| compound | symmetry | system | theory | result |
|---|---|---|---|---|
| rhombohedral Cs4KGdO4 | R3 | - | GGA-PBE | D_calc 4.23 g/cm3; energy above the convex hull of competing phases 89 meV per atom; cohesive energy (E_coh) 3.56 eV/atom |
| rhombohedral Cs4MgBi2 | R-3m | - | r²SCAN | D_calc 3.87 g/cm3; energy above the convex hull of competing phases 38 meV per atom; cohesive energy (E_coh) 1.80 eV/atom |
| orthorhombic BaSbF | Pnma | - | r2SCAN+rVV10 | D_calc 5.34 g/cm3; energy above the convex hull of competing phases 70 meV per atom; cohesive energy (E_coh) 4.46 eV/atom; total DOS at the Fermi energy 0.10 per eV per atom |
| RbPtAs | P21/c | no spin | r²SCAN | D_calc 7.01 g/cm3; cohesive energy (E_coh) 3.73 eV/atom; total DOS at the Fermi energy 0.21 per eV per atom |
| LaIrZnGeSb | P4/nmm | - | r²SCAN | D_calc 9.14 g/cm3; cohesive energy (E_coh) 4.54 eV/atom; total DOS at the Fermi energy 0.333 per eV per atom |
| tetragonal SrPdGe2As | I4mm | - | r²SCAN | D_calc 6.58 g/cm3; cohesive energy (E_coh) 3.92 eV/atom; total DOS at the Fermi energy 0.194 per eV per atom |
| hexagonal PrPt6B2 | P6/mmm | - | r²SCAN | D_calc 14.85 g/cm3; energy above the convex hull of competing phases 57 meV per atom; total DOS at the Fermi energy 0.37 per eV per atom |
| tetragonal NaZnBi | P4/nmm | - | r²SCAN | D_calc 6.38 g/cm3; cohesive energy (E_coh) 1.89 eV/atom; total DOS at the Fermi energy 0.115 per eV per atom |
| tetragonal germane | I41 | - | r2SCAN+rVV10 | D_calc 2.67 g/cm3; energy above the convex hull of competing phases 180 meV per atom; cohesive energy (E_coh) 2.50 eV/atom |
| triclinic copper dichromate | P-1 | - | r2SCAN+U | D_calc 3.01 g/cm3; energy above the convex hull of competing phases 11 meV per atom |
| triclinic Pd2IBrCl2 | P1 | - | r2SCAN+rVV10 | D_calc 5.37 g/cm3; energy above the convex hull of competing phases 28 meV per atom; cohesive energy (E_coh) 2.91 eV/atom |
| orthorhombic CsRbTe3 | Cmc21 | - | r2SCAN+rVV10 | D_calc 4.67 g/cm3; energy above the convex hull of competing phases 12 meV per atom; cohesive energy (E_coh) 2.71 eV/atom |